At the r2SCAN with spin–orbit coupling level, free holes in Ga2Ta3 (space group P4/mbm) (remark: The undoped crystal's own electrons and holes change the coefficient by 10 μV/K or more up to 10²¹ per cm³ at 300 K, up to 10²¹ at 600 K and up to 10²¹ at 900 K, and the second set's often at heavier doping and lower temperature too. Those values hang on the overlap, and on giving electrons and holes the same relaxation time. HSE06 gives these bands no gap) shows a 900 K Seebeck coefficient when doped to 1e+18 carriers per cubic centimeter of 24 uV/K, a 900 K Seebeck coefficient when doped to 1e+19 carriers per cubic centimeter of 24 uV/K, a 900 K Seebeck coefficient when doped to 1e+20 carriers per cubic centimeter of 24 uV/K and a 900 K Seebeck coefficient when doped to 1e+21 carriers per cubic centimeter of 22 uV/K.

At the r2SCAN with spin–orbit coupling level, holes in SrTiGeO5 (space group P21/c) shows a 900 K Seebeck coefficient when doped to 1e+18 carriers per cubic centimeter of 837 uV/K, a 900 K Seebeck coefficient when doped to 1e+19 carriers per cubic centimeter of 638 uV/K, a 900 K Seebeck coefficient when doped to 1e+20 carriers per cubic centimeter of 440 uV/K and a 900 K Seebeck coefficient when doped to 1e+21 carriers per cubic centimeter of 242 uV/K.

At the r2SCAN with spin–orbit coupling level, electron carriers in MgSnS2O8 (space group C2/m) shows a 900 K Seebeck coefficient when doped to 1e+18 carriers per cubic centimeter of -761 uV/K, a 900 K Seebeck coefficient when doped to 1e+19 carriers per cubic centimeter of -563 uV/K, a 900 K Seebeck coefficient when doped to 1e+20 carriers per cubic centimeter of -365 uV/K and a 900 K Seebeck coefficient when doped to 1e+21 carriers per cubic centimeter of -169 uV/K.

According to HSE06 with spin–orbit coupling, free holes in Rb2H7P3O9 (space group P-1) (remark: The holes are so heavy that they may hop rather than move in bands, which the calculation assumes) has a 900 K Seebeck coefficient when doped to 1e+18 carriers per cubic centimeter of 837 uV/K, a 900 K Seebeck coefficient when doped to 1e+19 carriers per cubic centimeter of 639 uV/K, a 900 K Seebeck coefficient when doped to 1e+20 carriers per cubic centimeter of 440 uV/K and a 900 K Seebeck coefficient when doped to 1e+21 carriers per cubic centimeter of 240 uV/K.

At the r2SCAN with spin–orbit coupling level, electron carriers in Cu2BaP4 (space group Fddd) (remark: The undoped crystal's own electrons and holes change the coefficient by 10 μV/K or more up to 10²¹ per cm³ at 300 K, up to 10²¹ at 600 K and up to 10²¹ at 900 K, and the second set's often at heavier doping and lower temperature too. Those values, of which some even have their sign reversed, hang on the overlap, and on giving electrons and holes the same relaxation time. r2SCAN can close a real gap. HSE06 gives these bands no gap) shows a 900 K Seebeck coefficient when doped to 1e+18 carriers per cubic centimeter of 1 uV/K, a 900 K Seebeck coefficient when doped to 1e+19 carriers per cubic centimeter of 1 uV/K, a 900 K Seebeck coefficient when doped to 1e+20 carriers per cubic centimeter of -3 uV/K and a 900 K Seebeck coefficient when doped to 1e+21 carriers per cubic centimeter of -29 uV/K.

According to HSE06 with spin–orbit coupling, holes in delafossite AgAlO2 (space group R-3m) has a 900 K Seebeck coefficient when doped to 1e+18 carriers per cubic centimeter of 849 uV/K, a 900 K Seebeck coefficient when doped to 1e+19 carriers per cubic centimeter of 651 uV/K, a 900 K Seebeck coefficient when doped to 1e+20 carriers per cubic centimeter of 453 uV/K and a 900 K Seebeck coefficient when doped to 1e+21 carriers per cubic centimeter of 254 uV/K.

At the r2SCAN with spin–orbit coupling level, electron carriers in ZnCd5O6 (space group C2/m) (remark: The undoped crystal's own electrons and holes change the coefficient by 10 μV/K or more up to 10¹⁸ per cm³ at 300 K, up to 10¹⁹ at 600 K and up to 10¹⁹ at 900 K, and the second set's often at heavier doping and lower temperature too. Those values hang on the gap, and on giving electrons and holes the same relaxation time. r2SCAN usually makes a gap too narrow. HSE06 gives these bands a gap of 1.02 eV) shows a 900 K Seebeck coefficient when doped to 1e+18 carriers per cubic centimeter of -62 uV/K, a 900 K Seebeck coefficient when doped to 1e+19 carriers per cubic centimeter of -75 uV/K and a 900 K Seebeck coefficient when doped to 1e+20 carriers per cubic centimeter of -71 uV/K.

At the r2SCAN with spin–orbit coupling level, electron carriers in lithium peroxide (space group Pnma) shows a 900 K Seebeck coefficient when doped to 1e+18 carriers per cubic centimeter of -841 uV/K, a 900 K Seebeck coefficient when doped to 1e+19 carriers per cubic centimeter of -643 uV/K, a 900 K Seebeck coefficient when doped to 1e+20 carriers per cubic centimeter of -444 uV/K and a 900 K Seebeck coefficient when doped to 1e+21 carriers per cubic centimeter of -246 uV/K.

According to r2SCAN with spin–orbit coupling, electron carriers in orthorhombic calcium hafnate has a 900 K Seebeck coefficient when doped to 1e+18 carriers per cubic centimeter of -710 uV/K, a 900 K Seebeck coefficient when doped to 1e+19 carriers per cubic centimeter of -513 uV/K, a 900 K Seebeck coefficient when doped to 1e+20 carriers per cubic centimeter of -321 uV/K and a 900 K Seebeck coefficient when doped to 1e+21 carriers per cubic centimeter of -157 uV/K.

According to HSE06 with spin–orbit coupling, electrons in matlockite-type SrBrF (space group P4/nmm) has a 900 K Seebeck coefficient when doped to 1e+18 carriers per cubic centimeter of -584 uV/K, a 900 K Seebeck coefficient when doped to 1e+19 carriers per cubic centimeter of -387 uV/K, a 900 K Seebeck coefficient when doped to 1e+20 carriers per cubic centimeter of -200 uV/K and a 900 K Seebeck coefficient when doped to 1e+21 carriers per cubic centimeter of -62 uV/K.

At the HSE06 with spin–orbit coupling level, electron carriers in ordered AgSn0.5Si0.5S2 (space group Pmn21) shows a 900 K Seebeck coefficient when doped to 1e+18 carriers per cubic centimeter of -684 uV/K, a 900 K Seebeck coefficient when doped to 1e+19 carriers per cubic centimeter of -486 uV/K, a 900 K Seebeck coefficient when doped to 1e+20 carriers per cubic centimeter of -291 uV/K and a 900 K Seebeck coefficient when doped to 1e+21 carriers per cubic centimeter of -121 uV/K.

At the r2SCAN with spin–orbit coupling level, electron carriers in pyroxene-type GaBiO3 shows a 900 K Seebeck coefficient when doped to 1e+18 carriers per cubic centimeter of -517 uV/K, a 900 K Seebeck coefficient when doped to 1e+19 carriers per cubic centimeter of -321 uV/K and a 900 K Seebeck coefficient when doped to 1e+20 carriers per cubic centimeter of -144 uV/K.

At the r2SCAN with spin–orbit coupling level, free holes in Bi2Ca2Ba2Se (space group I4/mmm) (remark: The undoped crystal's own electrons and holes change the coefficient by 10 μV/K or more up to 10¹⁸ per cm³ at 600 K and up to 10¹⁹ at 900 K, and the second set's often at heavier doping and lower temperature too. Those values hang on the gap, and on giving electrons and holes the same relaxation time. r2SCAN usually makes a gap too narrow. HSE06 gives these bands a gap of 0.45 eV) shows a 900 K Seebeck coefficient when doped to 1e+18 carriers per cubic centimeter of 39 uV/K, a 900 K Seebeck coefficient when doped to 1e+19 carriers per cubic centimeter of 207 uV/K, a 900 K Seebeck coefficient when doped to 1e+20 carriers per cubic centimeter of 177 uV/K and a 900 K Seebeck coefficient when doped to 1e+21 carriers per cubic centimeter of 50 uV/K.

At the r2SCAN with spin–orbit coupling level, holes in LiNO3·3H2O (space group Cmcm) (remark: The holes are so heavy that they may hop rather than move in bands, which the calculation assumes) shows a 900 K Seebeck coefficient when doped to 1e+18 carriers per cubic centimeter of 831 uV/K, a 900 K Seebeck coefficient when doped to 1e+19 carriers per cubic centimeter of 633 uV/K, a 900 K Seebeck coefficient when doped to 1e+20 carriers per cubic centimeter of 435 uV/K and a 900 K Seebeck coefficient when doped to 1e+21 carriers per cubic centimeter of 234 uV/K.

At the r2SCAN with spin–orbit coupling level, electron carriers in ZrHf2Mg3N6 (space group C2/m) shows a 900 K Seebeck coefficient when doped to 1e+18 carriers per cubic centimeter of -638 uV/K, a 900 K Seebeck coefficient when doped to 1e+19 carriers per cubic centimeter of -440 uV/K, a 900 K Seebeck coefficient when doped to 1e+20 carriers per cubic centimeter of -248 uV/K and a 900 K Seebeck coefficient when doped to 1e+21 carriers per cubic centimeter of -89 uV/K.

At the HSE06 with spin–orbit coupling level, electron carriers in MoY2SiO8 (space group I-4) shows a 900 K Seebeck coefficient when doped to 1e+18 carriers per cubic centimeter of -781 uV/K, a 900 K Seebeck coefficient when doped to 1e+19 carriers per cubic centimeter of -583 uV/K, a 900 K Seebeck coefficient when doped to 1e+20 carriers per cubic centimeter of -385 uV/K and a 900 K Seebeck coefficient when doped to 1e+21 carriers per cubic centimeter of -188 uV/K.

According to HSE06, free holes in NaCl-type samarium bismuthide has a 900 K Seebeck coefficient when doped to 1e+18 carriers per cubic centimeter of -11 uV/K, a 900 K Seebeck coefficient when doped to 1e+19 carriers per cubic centimeter of -11 uV/K, a 900 K Seebeck coefficient when doped to 1e+20 carriers per cubic centimeter of -9 uV/K and a 900 K Seebeck coefficient when doped to 1e+21 carriers per cubic centimeter of 14 uV/K.

According to r2SCAN with spin–orbit coupling, electron carriers in Pb3GeO5 (space group P21) has a 900 K Seebeck coefficient when doped to 1e+18 carriers per cubic centimeter of -640 uV/K, a 900 K Seebeck coefficient when doped to 1e+19 carriers per cubic centimeter of -442 uV/K, a 900 K Seebeck coefficient when doped to 1e+20 carriers per cubic centimeter of -251 uV/K and a 900 K Seebeck coefficient when doped to 1e+21 carriers per cubic centimeter of -98 uV/K.

At the HSE06 with spin–orbit coupling level, free holes in Ga4SiO8 (space group C2/m) (remark: The holes are so heavy that they may hop rather than move in bands, which the calculation assumes) shows a 900 K Seebeck coefficient when doped to 1e+18 carriers per cubic centimeter of 805 uV/K, a 900 K Seebeck coefficient when doped to 1e+19 carriers per cubic centimeter of 607 uV/K, a 900 K Seebeck coefficient when doped to 1e+20 carriers per cubic centimeter of 409 uV/K and a 900 K Seebeck coefficient when doped to 1e+21 carriers per cubic centimeter of 210 uV/K.

At the HSE06 with spin–orbit coupling level, free holes in chromyl fluoride (space group P21/c) (remark: The holes are so heavy that they may hop rather than move in bands, which the calculation assumes) shows a 900 K Seebeck coefficient when doped to 1e+18 carriers per cubic centimeter of 879 uV/K, a 900 K Seebeck coefficient when doped to 1e+19 carriers per cubic centimeter of 681 uV/K, a 900 K Seebeck coefficient when doped to 1e+20 carriers per cubic centimeter of 482 uV/K and a 900 K Seebeck coefficient when doped to 1e+21 carriers per cubic centimeter of 282 uV/K.

At the HSE06 with spin–orbit coupling level, holes in MgMo2O7 (space group P21) (remark: The holes are so heavy that they may hop rather than move in bands, which the calculation assumes) shows a 900 K Seebeck coefficient when doped to 1e+18 carriers per cubic centimeter of 882 uV/K, a 900 K Seebeck coefficient when doped to 1e+19 carriers per cubic centimeter of 684 uV/K, a 900 K Seebeck coefficient when doped to 1e+20 carriers per cubic centimeter of 486 uV/K and a 900 K Seebeck coefficient when doped to 1e+21 carriers per cubic centimeter of 287 uV/K.

At the HSE06 with spin–orbit coupling level, electron carriers in Ga2Ge2O7 (space group P21/c) shows a 900 K Seebeck coefficient when doped to 1e+18 carriers per cubic centimeter of -491 uV/K, a 900 K Seebeck coefficient when doped to 1e+19 carriers per cubic centimeter of -296 uV/K and a 900 K Seebeck coefficient when doped to 1e+20 carriers per cubic centimeter of -123 uV/K.

According to r2SCAN with spin–orbit coupling, electron carriers in SnAlAgS4 (space group Imma) (remark: The undoped crystal's own electrons and holes change the coefficient by 10 μV/K or more up to 10¹⁸ per cm³ at 900 K, and the second set's often at heavier doping and lower temperature too. Those values hang on the gap, and on giving electrons and holes the same relaxation time. r2SCAN usually makes a gap too narrow. HSE06 gives these bands a gap of 1.41 eV) has a 900 K Seebeck coefficient when doped to 1e+18 carriers per cubic centimeter of -384 uV/K, a 900 K Seebeck coefficient when doped to 1e+19 carriers per cubic centimeter of -284 uV/K and a 900 K Seebeck coefficient when doped to 1e+20 carriers per cubic centimeter of -141 uV/K.

According to HSE06 with spin–orbit coupling, free holes in Zn2Cu2Ca3As4 (space group P-3m1) has a 900 K Seebeck coefficient when doped to 1e+18 carriers per cubic centimeter of 196 uV/K, a 900 K Seebeck coefficient when doped to 1e+19 carriers per cubic centimeter of 307 uV/K and a 900 K Seebeck coefficient when doped to 1e+20 carriers per cubic centimeter of 148 uV/K.

At the HSE06 with spin–orbit coupling level, free holes in barium disilicate (space group C2/c) (remark: The holes are so heavy that they may hop rather than move in bands, which the calculation assumes) shows a 900 K Seebeck coefficient when doped to 1e+18 carriers per cubic centimeter of 823 uV/K, a 900 K Seebeck coefficient when doped to 1e+19 carriers per cubic centimeter of 625 uV/K, a 900 K Seebeck coefficient when doped to 1e+20 carriers per cubic centimeter of 427 uV/K and a 900 K Seebeck coefficient when doped to 1e+21 carriers per cubic centimeter of 235 uV/K.

According to HSE06 with spin–orbit coupling, free holes in AlCuGeSe4 (space group I-4) has a 900 K Seebeck coefficient when doped to 1e+18 carriers per cubic centimeter of 756 uV/K, a 900 K Seebeck coefficient when doped to 1e+19 carriers per cubic centimeter of 558 uV/K, a 900 K Seebeck coefficient when doped to 1e+20 carriers per cubic centimeter of 362 uV/K and a 900 K Seebeck coefficient when doped to 1e+21 carriers per cubic centimeter of 182 uV/K.

At the HSE06 with spin–orbit coupling level, electron carriers in In4HgAs4Se (space group R3m) shows a 900 K Seebeck coefficient when doped to 1e+18 carriers per cubic centimeter of -141 uV/K and a 900 K Seebeck coefficient when doped to 1e+19 carriers per cubic centimeter of -97 uV/K.

According to r2SCAN with spin–orbit coupling, free holes in ordered MgSn0.5Si0.5N2 (space group I-42m) has a 900 K Seebeck coefficient when doped to 1e+18 carriers per cubic centimeter of 734 uV/K, a 900 K Seebeck coefficient when doped to 1e+19 carriers per cubic centimeter of 536 uV/K, a 900 K Seebeck coefficient when doped to 1e+20 carriers per cubic centimeter of 338 uV/K and a 900 K Seebeck coefficient when doped to 1e+21 carriers per cubic centimeter of 145 uV/K.

At the r2SCAN with spin–orbit coupling level, electron carriers in monoclinic barium bismuthate (space group C2/m) (remark: The undoped crystal's own electrons and holes change the coefficient by 10 μV/K or more up to 10¹⁸ per cm³ at 300 K, up to 10¹⁹ at 600 K and up to 10²⁰ at 900 K, and the second set's often at heavier doping and lower temperature too. Those values hang on the gap, and on giving electrons and holes the same relaxation time. r2SCAN usually makes a gap too narrow. HSE06 gives these bands a gap of 0.59 eV) shows a 900 K Seebeck coefficient when doped to 1e+18 carriers per cubic centimeter of -60 uV/K, a 900 K Seebeck coefficient when doped to 1e+19 carriers per cubic centimeter of -89 uV/K, a 900 K Seebeck coefficient when doped to 1e+20 carriers per cubic centimeter of -165 uV/K and a 900 K Seebeck coefficient when doped to 1e+21 carriers per cubic centimeter of -70 uV/K.

At the r2SCAN with spin–orbit coupling level, electron carriers in BaBiO5As (space group P-1) shows a 900 K Seebeck coefficient when doped to 1e+18 carriers per cubic centimeter of -726 uV/K, a 900 K Seebeck coefficient when doped to 1e+19 carriers per cubic centimeter of -528 uV/K, a 900 K Seebeck coefficient when doped to 1e+20 carriers per cubic centimeter of -331 uV/K and a 900 K Seebeck coefficient when doped to 1e+21 carriers per cubic centimeter of -139 uV/K.

According to r2SCAN with spin–orbit coupling, free holes in PdHg2Rb2Cl8 (space group C2/m) (remark: The holes are so heavy that they may hop rather than move in bands, which the calculation assumes) has a 900 K Seebeck coefficient when doped to 1e+18 carriers per cubic centimeter of 760 uV/K, a 900 K Seebeck coefficient when doped to 1e+19 carriers per cubic centimeter of 565 uV/K, a 900 K Seebeck coefficient when doped to 1e+20 carriers per cubic centimeter of 366 uV/K and a 900 K Seebeck coefficient when doped to 1e+21 carriers per cubic centimeter of 162 uV/K.

According to HSE06 with spin–orbit coupling, free holes in MgBa2B6O12 (space group R-3) has a 900 K Seebeck coefficient when doped to 1e+18 carriers per cubic centimeter of 795 uV/K, a 900 K Seebeck coefficient when doped to 1e+19 carriers per cubic centimeter of 597 uV/K, a 900 K Seebeck coefficient when doped to 1e+20 carriers per cubic centimeter of 398 uV/K and a 900 K Seebeck coefficient when doped to 1e+21 carriers per cubic centimeter of 198 uV/K.